DFT results

beta-ZnP2 (P21/c), Si on P's site, site 4e at 0.08 0.74 0.89 by DD-RSH-CAM => zero-phonon line energy E_ZPL for capture of a hole by the defect with charge -1 0.99 eV, Franck–Condon shift for hole capture at charge -1 0.16 eV, avg. phonon energy (h⁺ capture at q = -1) 36 meV, lower bound on the electron–phonon coupling strength (Huang–Rhys S) for hole capture at defect charge -1 4.6, classical hole capture barrier from the configuration coordinate diagram (initial charge -1) 1.05 eV, PL peak position for radiative hole capture by the -1 charge state 0.83 eV
alpha-MoTe2, Co on the Mo site (CoMo) by hybrid DFT (HSE06) => ZPL of the conduction-band-to-defect transition (initial charge state 0) 0.61 eV, Franck-Condon shift dFC for capture of an electron by a center of charge 0 0.11 eV, ⟨ħω⟩ (e⁻ capture, initial q = 0) 15 meV, lower bound on the HR factor for electron capture at charge 0 7.4, classical barrier for nonradiative electron capture in the 0 charge state 0.55 eV, peak photon energy emitted if electron capture by the 0 charge state is radiative 0.50 eV
rutile TiO2, Ir on the Ti site (IrTi) by hybrid DFT (HSE06) => zero-phonon line energy E_ZPL for capture of a hole by the defect with charge -1 1.83 eV, Franck–Condon shift for hole capture at charge -1 0.62 eV, avg. phonon energy (h⁺ capture at q = -1) 86 meV, lower bound on the electron–phonon coupling strength (Huang–Rhys S) for hole capture at defect charge -1 7.2, classical hole capture barrier from the configuration coordinate diagram (initial charge -1) 0.59 eV, PL peak position for radiative hole capture by the -1 charge state 1.21 eV
CaMgP2O7 (P-1), O vacancy defect (VO), Wyckoff position 2i (0.37, 0.1, 0.66) by r2SCAN with HSE06 band edges (remark: further charges may be stable) => ZPL of the conduction-band-to-defect transition (initial charge state +2) 4.23 eV, Franck-Condon shift dFC for capture of an electron by a center of charge +2 3.88 eV, ⟨ħω⟩ (e⁻ capture, initial q = +2) 12 meV, lower bound on the HR factor for electron capture at charge +2 324.7, classical barrier for nonradiative electron capture in the +2 charge state 0.01 eV
MgZrN2 (R-3m), N vacancy by r2SCAN with HSE06 band edges (remark: further charges may be stable) => ZPL of the conduction-band-to-defect transition (initial charge state +3) 1.16 eV, Franck-Condon shift dFC for capture of an electron by a center of charge +3 0.58 eV, ⟨ħω⟩ (e⁻ capture, initial q = +3) 58 meV, lower bound on the HR factor for electron capture at charge +3 10.0, classical barrier for nonradiative electron capture in the +3 charge state 0.15 eV, peak photon energy emitted if electron capture by the +3 charge state is radiative 0.58 eV
wurtzite ZnS (P63mc), interstitial Zn (Zn_i) by hybrid DFT (HSE06) (remark: further charges may be stable) => zero-phonon line energy E_ZPL for capture of a hole by the defect with charge +1 1.99 eV, Franck–Condon shift for hole capture at charge +1 0.58 eV, avg. phonon energy (h⁺ capture at q = +1) 34 meV, lower bound on the electron–phonon coupling strength (Huang–Rhys S) for hole capture at defect charge +1 17.2, classical hole capture barrier from the configuration coordinate diagram (initial charge +1) 0.86 eV, PL peak position for radiative hole capture by the +1 charge state 1.41 eV
InVO4-V, vanadium on the In site by r2SCAN with HSE06 band edges (remark: further charges may be stable) => zero-phonon line energy E_ZPL for capture of a hole by the defect with charge +1 2.11 eV, Franck–Condon shift for hole capture at charge +1 0.66 eV, avg. phonon energy (h⁺ capture at q = +1) 76 meV, PL peak position for radiative hole capture by the +1 charge state 1.45 eV
CsYCdSe3 (Cmcm), Cs vacancy defect (VCs) by r2SCAN+rVV10 with HSE06 band edges (remark: further charges may be stable) => ZPL of the conduction-band-to-defect transition (initial charge state 0) 2.66 eV, Franck-Condon shift dFC for capture of an electron by a center of charge 0 0.90 eV, ⟨ħω⟩ (e⁻ capture, initial q = 0) 16 meV, lower bound on the HR factor for electron capture at charge 0 54.8, classical barrier for nonradiative electron capture in the 0 charge state 0.86 eV, peak photon energy emitted if electron capture by the 0 charge state is radiative 1.76 eV
KAu(IO3)4 (C2), Cl on the O site (ClO), Wyckoff position 4c at (0.12, 0.82, 0.4) by r2SCAN with HSE06 band edges => zero-phonon line energy E_ZPL for capture of a hole by the defect with charge 0 2.62 eV, Franck–Condon shift for hole capture at charge 0 1.49 eV, avg. phonon energy (h⁺ capture at q = 0) 32 meV, lower bound on the electron–phonon coupling strength (Huang–Rhys S) for hole capture at defect charge 0 46.8, classical hole capture barrier from the configuration coordinate diagram (initial charge 0) 0.22 eV, PL peak position for radiative hole capture by the 0 charge state 1.14 eV
K2ZrSi3O9 (P63/m), Si on the Zr site (SiZr) by r2SCAN with HSE06 band edges => ZPL of the conduction-band-to-defect transition (initial charge state +1) 5.27 eV, Franck-Condon shift dFC for capture of an electron by a center of charge +1 1.75 eV, ⟨ħω⟩ (e⁻ capture, initial q = +1) 86 meV, lower bound on the HR factor for electron capture at charge +1 20.5, classical barrier for nonradiative electron capture in the +1 charge state 1.76 eV, peak photon energy emitted if electron capture by the +1 charge state is radiative 3.51 eV
Na2LuMoO4(PO4) (Ibca), Mg on the Lu site (MgLu) by r2SCAN with HSE06 band edges (remark: further charges may be stable) => ZPL of the conduction-band-to-defect transition (initial charge state 0) 3.67 eV, Franck-Condon shift dFC for capture of an electron by a center of charge 0 1.63 eV, ⟨ħω⟩ (e⁻ capture, initial q = 0) 75 meV, classical barrier for nonradiative electron capture in the 0 charge state 0.63 eV, peak photon energy emitted if electron capture by the 0 charge state is radiative 2.04 eV, 300 K emission peak width (FWHM) for capture of a CBM electron by the 0 charge state 0.87 eV
Al2SiO5 (Pnnm), interstitial O by r2SCAN with HSE06 band edges => zero-phonon line energy E_ZPL for capture of a hole by the defect with charge -2 3.91 eV, Franck–Condon shift for hole capture at charge -2 1.43 eV, avg. phonon energy (h⁺ capture at q = -2) 75 meV, lower bound on the electron–phonon coupling strength (Huang–Rhys S) for hole capture at defect charge -2 18.9, classical hole capture barrier from the configuration coordinate diagram (initial charge -2) 1.08 eV, PL peak position for radiative hole capture by the -2 charge state 2.48 eV
GaAl7O12 (R-3), Mg on Ga's site by DD-RSH-CAM (remark: further charges may be stable) => ZPL of the conduction-band-to-defect transition (initial charge state 0) 7.25 eV, Franck-Condon shift dFC for capture of an electron by a center of charge 0 1.73 eV, ⟨ħω⟩ (e⁻ capture, initial q = 0) 74 meV, lower bound on the HR factor for electron capture at charge 0 23.4, classical barrier for nonradiative electron capture in the 0 charge state 4.39 eV, peak photon energy emitted if electron capture by the 0 charge state is radiative 5.52 eV
ZnInGaO4 (R3m), Ca on the In site (CaIn) by DD-RSH-CAM (remark: further charges may be stable) => ZPL of the conduction-band-to-defect transition (initial charge state 0) 2.87 eV, Franck-Condon shift dFC for capture of an electron by a center of charge 0 1.32 eV, ⟨ħω⟩ (e⁻ capture, initial q = 0) 44 meV, lower bound on the HR factor for electron capture at charge 0 30.0, classical barrier for nonradiative electron capture in the 0 charge state 0.46 eV, peak photon energy emitted if electron capture by the 0 charge state is radiative 1.55 eV
ilmenite-type CuVO3 (R-3), interstitial Cu (Cu_i) by r2SCAN with HSE06 band edges => zero-phonon line energy E_ZPL for capture of a hole by the defect with charge 0 1.05 eV, Franck–Condon shift for hole capture at charge 0 0.19 eV, avg. phonon energy (h⁺ capture at q = 0) 57 meV, lower bound on the electron–phonon coupling strength (Huang–Rhys S) for hole capture at defect charge 0 3.3, classical hole capture barrier from the configuration coordinate diagram (initial charge 0) 1.02 eV, PL peak position for radiative hole capture by the 0 charge state 0.87 eV
Sr2In2O5 (C2/m), N on O's site, site 4i at 0.35 0 0.08 by r2SCAN with HSE06 band edges => zero-phonon line energy E_ZPL for capture of a hole by the defect with charge -1 1.67 eV